Computed values

Q: What does GGA-PBE give for Np1 Zn2 (space group No. 191)?
A: The unit cell volume is 55.17 Å³ and the number of atoms in the cell is 3.

Q: What does r²SCAN give for Au2 Ca1 In1 (space group No. 225)?
A: The unit cell volume is 340.6 Å³ and the number of atoms in the cell is 16.

Task: estimate the PBE+D3(BJ) result for In2 S1 Se1 (space group No. 8).
Answer: conventional cell volume 666.1 Å³ and number of formula units Z 6

Task: estimate the r²SCAN result for Ga4 Mn2 Sc1 (space group No. 139).
Answer: volume of the unit cell (14 atoms) 218.1 Å³ and volume per atom 15.58 Å³

Q: What does r2SCAN0 give for Ba7Ca8ZnO16 (space group Pmn21)?
A: The cell volume V (Z = 2) is 1109 Å³.

Task: estimate the r²SCAN result for Ca3S2BrCl (space group Cm).
Answer: volume of the unit cell 384.4 Å³ and number of formula units Z 2

Q: What does r²SCAN give for Au3 La3 Sb4 (space group No. 220)?
A: The cell volume (Z = 4) is 1063 Å³.

Q: What does GFN1-xTB (tight binding) give for inverse spinel magnesium gallate (space group No. 74)?
A: The conventional cell volume (Z = 4) is 297.1 Å³.

Task: estimate the r²SCAN result for spinel Y₂ZnSe₄.
Answer: cell volume V 1506 Å³ and number of atoms in the cell 56

Q: What does r2SCAN+rVV10 give for Be2 I7 Li3 (space group No. 5)?
A: The cell volume is 771.6 Å³ and the number of atoms in the cell is 24.

Q: What does PET-MAD-S 1.6 (machine-learned potential) give for Nb4 O1 P2 (space group No. 187)?
A: The volume of the conventional unit cell is 110.1 Å³ and the number of formula units Z is 1.

Task: estimate the r2SCAN+rVV10 result for Ag1 F2 Na1 (space group No. 194).
Answer: unit cell volume (8 atoms) 103.0 Å³

Task: estimate the r2SCAN+rVV10 result for monoclinic germanium arsenide.
Answer: unit cell volume 566.2 Å³, number of formula units Z 12 and volume per atom 23.59 Å³

Q: What does GGA-PBEsol give for Cu1 Ga1 Mn1 S3 (space group No. 1)?
A: The volume of the unit cell is 114.2 Å³, the number of atoms in the cell is 6 and the volume per atom is 19.03 Å³.

Q: What does MACE-MPA-0 (machine-learned potential) give for As1 Br1 Cl5 Cs2 Na1 (space group No. 107)?
A: The volume of the conventional unit cell (20 atoms) is 629.3 Å³.

Q: What does r²SCAN give for Si2 Zr3 (space group No. 127)?
A: The unit-cell volume is 187.2 Å³ and the number of atoms in the cell is 10.

Q: What does GGA-PBEsol give for Pt3 Ti5 (space group No. 115)?
A: The conventional cell volume (Z = 1) is 122.0 Å³.

Q: What does PET-OMat-S (machine-learned potential) give for Mo1 Ru4 Y3 (space group No. 123)?
A: The conventional cell volume is 147.6 Å³, the number of atoms in the cell is 8 and the volume per atom is 18.45 Å³.

Task: estimate the DFT-LDA result for Ga1 Hg1 Ir2 (space group No. 225).
Answer: cell volume 242.8 Å³ and number of formula units Z 4

Task: estimate the PET-OMAD-S (machine-learned potential) result for La3ScP4 (space group Pm-3m).
Answer: unit cell volume 201.1 Å³, number of atoms in the cell 8 and volume per atom 25.14 Å³

Task: estimate the r2SCAN+U result for F6 Fe2 Li1 (space group No. 12).
Answer: conventional cell volume 410.0 Å³, number of formula units Z 4 and volume per atom 11.39 Å³

Q: What does HSEsol give for LuOBr (space group P213)?
A: The volume of the conventional unit cell (12 atoms) is 214.9 Å³ and the volume per atom is 17.91 Å³.

Task: estimate the r2SCAN+rVV10 result for SrCa2Mn6P6 (space group R-3).
Answer: volume of the unit cell (hexagonal axes, Z = 3) 892.3 Å³

Task: estimate the PET-OMAD-S (machine-learned potential) result for Al2 Ga1 In1 P4 (space group No. 38).
Answer: unit-cell volume 344.7 Å³ and number of atoms in the cell 16

Task: estimate the MS1 result for Ag3 Nb1 O4 (space group No. 121).
Answer: unit cell volume 266.1 Å³, number of atoms in the cell 16 and volume per atom 16.63 Å³

Task: estimate the vdW-DF3-opt1 result for germanium dioxide (space group No. 61).
Answer: cell volume 236.9 Å³, number of formula units Z 8 and volume per atom 9.870 Å³

Q: What does GGA-PBEsol give for B3 Co1 Ni2 (space group No. 12)?
A: The unit cell volume is 186.0 Å³ and the number of atoms in the cell is 24.

Q: What does r²SCAN give for zinc manganite (space group No. 88) (remark: not the ground state)?
A: The cell volume V is 300.3 Å³ and the number of atoms in the cell is 28.

Q: What does r²SCAN give for Ag8Mg3Ga4TaF28 (space group P1)?
A: The cell volume (Z = 1) is 575.5 Å³.

Q: What does r²SCAN give for Cu6 Mg1 Zn1 (space group No. 123)?
A: The unit cell volume is 99.60 Å³, the number of formula units Z is 1 and the volume per atom is 12.45 Å³.

Q: What does DFT-LDA give for Mn3 Pt1 (space group No. 194)?
A: The cell volume (8 atoms) is 89.72 Å³.

Task: estimate the rSCAN result for Ga1 Li1 Pt1 Zr1 (space group No. 216).
Answer: unit-cell volume 250.8 Å³ and number of atoms in the cell 16